{"formula": "Cr2SnSe5", "sg": "Cmc21", "xc": "r2SCAN+U+rVV10", "unit-cell volume (64 atoms) [Å³]": 1459}
{"formula": "ZrMnIr", "sg": "Imma", "xc": "DFT-r2SCAN", "volume of the conventional unit cell [Å³]": 195.7, "number of atoms in the cell": 12}
{"formula": "trigonal Zn₆SeS₅", "sg": "P31m", "xc": "PET-OMat-S (machine-learned potential)", "cell volume V (12 atoms) [Å³]": 249.1, "volume per atom [Å³]": 20.75}
{"formula": "rhombohedral CaCuZnMnSe₄", "sg": "R3m", "xc": "DFT-r2SCAN", "volume of the unit cell (hexagonal axes) [Å³]": 1083, "number of atoms in the cell": 48}